Computed values

crystal	symmetry	method	remark	result
MoWTa2	P4/mmm	r²SCAN	-	volume of the unit cell (4 atoms) 66.81 Å³
BAlAsSb	R3m	PET-OMat-S (machine-learned potential)	-	volume of the conventional unit cell (hexagonal axes) 253.8 Å³; number of formula units Z 3
Zr2Lu2O7 pyrochlore	-	MACE-MPA-0 (machine-learned potential)	-	unit cell volume 1143 Å³; number of atoms in the cell 88
cubic CsSnBr3	Pm-3m	CHGNet 0.3.0 (machine-learned potential)	-	volume of the unit cell (5 atoms) 207.6 Å³
SnLiKF4	P2_1/m	r²SCAN	-	unit cell volume (Z = 2) 239.5 Å³
ZrSrO2	R3m	GGA-PBEsol	-	conventional cell volume (hexagonal axes) 224.4 Å³; number of formula units Z 3
TiWN2	P3m1	GGA-PBE	-	unit cell volume 80.37 Å³; number of atoms in the cell 8
Ni3CuMo2Ti6	I4mm	r²SCAN	-	unit-cell volume (24 atoms) 343.6 Å³
Cr2Nb2C3	C2/m	r²SCAN	-	unit cell volume (Z = 2) 156.8 Å³; volume per atom 11.20 Å³
SnHf2SSe5	P3m1	rVV10	-	unit cell volume 232.2 Å³; number of atoms in the cell 9
AlYO3	R32	GGA-PBEsol	-	conventional cell volume (hexagonal axes, Z = 6) 339.7 Å³
CoKCl3	Pm-3m	r2SCAN+U	-	volume of the conventional unit cell (5 atoms) 116.9 Å³
In6Cu3TlGeTe13	R3	r2SCAN+rVV10	-	unit cell volume (hexagonal axes, 72 atoms) 2367 Å³
MnCr2TiO8	Cm	r²SCAN	-	unit cell volume (Z = 2) 265.7 Å³
Rh31Ta	Pm-3m	r²SCAN	-	unit cell volume (Z = 1) 442.2 Å³
Y9ZnGa2	Cmmm	HSE06	-	unit cell volume (24 atoms) 687.2 Å³; volume per atom 28.63 Å³
hcp Y	P63/mmc	GGA-PBE	-	unit cell volume (2 atoms) 65.65 Å³
rock-salt SnTe	Fm-3m	GGA-PBEsol	-	unit-cell volume 248.7 Å³; number of formula units Z 4
MgNa2GeS4	Pc	r2SCAN+rVV10	-	unit cell volume (16 atoms) 346.9 Å³
Co5Rh3Ru	Fmm2	r²SCAN	-	cell volume 451.1 Å³; number of formula units Z 4; volume per atom 12.53 Å³
InGaI2	R-3m	r2SCAN+rVV10	-	unit-cell volume (hexagonal axes, 12 atoms) 448.4 Å³
Mo3ReS8	P-6m2	GFN1-xTB (tight binding)	doubtful: it relaxed to a cell whose proportions differ from the given one's by over 8%	unit cell volume (12 atoms) 213.0 Å³
orthorhombic Ga2Se3	Imm2	LDA	-	unit cell volume 235.6 Å³; number of atoms in the cell 10
ZrHf3O8	P1	r²SCAN	-	unit-cell volume 134.3 Å³; number of formula units Z 1
Rb2AsGeH	P21/m	rev-vdW-DF2	-	unit cell volume 282.8 Å³; number of atoms in the cell 10
HfSi2C3	P3m1	GGA-PBEsol	-	conventional cell volume 144.4 Å³; number of formula units Z 2
Pt2BC2	I4/mmm	GGA-PBE	-	unit cell volume (Z = 2) 107.2 Å³
AlCuMg2	Amm2	HSE06	-	cell volume V 142.8 Å³; number of formula units Z 2
Zn2PbO3	Immm	AM05	-	cell volume V 150.3 Å³; number of formula units Z 2; volume per atom 12.53 Å³
NiLaBN	P4/nmm	GGA-PBEsol	-	cell volume 101.1 Å³; number of atoms in the cell 8; volume per atom 12.64 Å³
Al3ScO6	Cm	r²SCAN	-	unit cell volume (20 atoms) 205.9 Å³; volume per atom 10.29 Å³
Zr4InTe8	R-3m	r2SCAN+rVV10	-	volume of the conventional unit cell (hexagonal axes) 1273 Å³; number of atoms in the cell 39